We ran r²SCAN on HfTi4S8 in No. 166 and found that its resistivity–mean free path product along the worst axis is 41.0 ×10⁻¹⁶ Ω m² and its spin polarization of the current is -27 %.

When GeTeSe in P1 is calculated with r2SCAN+rVV10 and r2SCAN (remark: signs depend on the cell's orientation), the e21 is -0.19 C/m2, the e22 is -0.30 C/m2, the e23 is -0.19 C/m2, the e24 is 0.11 C/m2, the e25 is -0.21 C/m2 and the e26 is 0.25 C/m2.

We ran r²SCAN on Ni5Ga2Al in No. 139 and found that its electric field gradient (EFG) Vzz at gallium nuclei is -3.42 ×10²¹ V/m², its gallium electric field gradient (EFG) asymmetry parameter is 0.00, its magnitude of CQ(Ga) is 14.2 MHz, its highest Ga NQR frequency is 7.08 MHz, its electric field gradient (EFG) Vzz at aluminum nuclei is 0.21 ×10²¹ V/m² and its aluminum electric field gradient (EFG) asymmetry parameter is 0.00.

When K2Mg5Sn3 in No. 139 is calculated with HSE06+SOC, the intrinsic σ/τ along the a axis at room temperature is 27 ×10¹⁸ per Ω m s, the intrinsic σ/τ along the a axis at 600 K is 40 ×10¹⁸ per Ω m s, the intrinsic σ/τ along the a axis at 900 K is 54 ×10¹⁸ per Ω m s, the σc/τ (undoped, 300 K) is 1.7 ×10¹⁸ per Ω m s, the σc/τ (undoped, 600 K) is 2.1 ×10¹⁸ per Ω m s and the σc/τ (undoped, 900 K) is 2.3 ×10¹⁸ per Ω m s.